r2SCAN+rVV10 run on InGaSe₃S₂ in #9 finished: unit cell volume (Z = 4) = 703.4 Å³
r2SCAN run on U₂RhC₂ in #139 (remark: doubtful) finished: unit cell volume = 152.1 Å³, number of formula units Z = 2
MACE-MPA-0 (a learned potential that was trained on PBE), at its own relaxed structure and not DFT's run on LaAl in Cmcm finished: unit cell volume (16 atoms) = 421.1 Å³
r2SCAN run on Lu4PdPtAl2 in Pmm2 finished: volume of the conventional unit cell = 174.8 Å³, number of atoms in the cell = 8
PBE run on MgOsSi in P4/nmm finished: cell volume = 102.3 Å³, number of formula units Z = 2
PBEsol run on BaIn₂ in #74 finished: unit cell volume = 373.8 Å³, number of atoms in the cell = 12
r2SCAN run on Ca₂Mg₁₇ in #166 finished: unit cell volume (hexagonal axes, 57 atoms) = 1423 Å³
HSE06 run on Fe₂Pd in #164 finished: volume of the conventional unit cell (6 atoms) = 83.20 Å³, volume per atom = 13.87 Å³
MACE-MPA-0 (machine-learned potential) run on SnGeO₄ in #14 finished: unit cell volume = 122.2 Å³, number of formula units Z = 2
r2SCAN run on Pd₄Cu₅Ge in #2 finished: cell volume V = 131.7 Å³, number of atoms in the cell = 10, volume per atom = 13.17 Å³
r2SCAN run on Ti₅Mn₂N₂ in #139 finished: conventional cell volume = 217.4 Å³, number of atoms in the cell = 18
PBEsol run on Ga₄Al₂NSb₅ in #156 finished: unit cell volume = 311.4 Å³, number of formula units Z = 1
r2SCAN run on Cu3TaSe4 in P-43m finished: volume of the unit cell (8 atoms) = 183.3 Å³
PBEsol run on MnFeCo₂As₂ in #26 finished: unit cell volume = 145.1 Å³, number of formula units Z = 2
PBEsol run on MgHf2O5 in Cmcm finished: unit cell volume = 418.0 Å³, number of atoms in the cell = 32
r2SCAN run on V₂Ni₁₂P₇ in #174 finished: unit cell volume = 237.9 Å³, number of atoms in the cell = 21